Q: What does r2SCAN+rVV10 give for Y4Bi2AsSe [P2/m]?
A: The C11 is 126 GPa, the C12 is 35.2 GPa, the C13 is 50.4 GPa, the C22 is 127 GPa, the C23 is 51.1 GPa and the C33 is 114 GPa.

Task: estimate the r²SCAN result for Sr2CuAg [Amm2].
Answer: C11 52.7 GPa, C12 24.0 GPa, C13 21.8 GPa, C22 45.6 GPa, C23 21.4 GPa and C33 38.7 GPa

Task: estimate the r²SCAN result for PdCrS2 [No. 194].
Answer: C11 121 GPa, C12 31.5 GPa, C13 48.7 GPa, C33 412 GPa and C44 26.9 GPa

Task: estimate the r2SCAN+U result for Sr2Ni(SeO3)3 [No. 2].
Answer: C24 6.3 GPa, C25 -1.5 GPa, C26 3.7 GPa, C34 1.8 GPa, C35 2.4 GPa and C36 -4.4 GPa

Q: What does r2SCAN+rVV10 and r2SCAN give for AgC12N2H8Cl [No. 5]?
A: The C44 is 4.7 GPa, the C55 is 7.0 GPa, the C66 is 6.9 GPa, the C15 is -8.9 GPa, the C25 is -2.8 GPa and the C35 is -0.8 GPa.

Q: What does r2SCAN+rVV10 give for C6H9F6NdO9 [No. 2]?
A: The C45 is 2.1 GPa, the C46 is -5.0 GPa and the C56 is -0.2 GPa.

Task: estimate the r2SCAN+rVV10 result for CHKN4O [P21/c].
Answer: C11 24.0 GPa, C12 8.3 GPa, C13 26.8 GPa, C22 39.3 GPa, C23 11.8 GPa and C33 44.0 GPa

Q: What does r²SCAN give for ZnInF6 [No. 148]?
A: The C11 is 49.6 GPa, the C12 is -3.5 GPa, the C13 is 27.9 GPa, the C33 is 81.3 GPa, the C44 is 43.1 GPa and the C14 is -20.1 GPa.

Task: estimate the r²SCAN result for Zr3Pt3ZnAl2 [No. 38].
Answer: C11 176 GPa, C12 155 GPa, C13 151 GPa, C22 241 GPa, C23 109 GPa and C33 244 GPa

Task: estimate the r²SCAN result for Ba2Sr5 [C2/m].
Answer: C11 16.6 GPa, C12 9.4 GPa, C13 5.6 GPa, C22 12.8 GPa, C23 9.0 GPa and C33 16.3 GPa

Q: What does r²SCAN give for Ca6Mg5Ag [No. 65]?
A: The C11 is 58.8 GPa, the C12 is 3.7 GPa, the C13 is 22.0 GPa, the C22 is 55.3 GPa, the C23 is 24.0 GPa and the C33 is 37.0 GPa.

Task: estimate the r2SCAN+U result for SrCrF5 [No. 19].
Answer: C44 18.4 GPa, C55 36.8 GPa and C66 26.4 GPa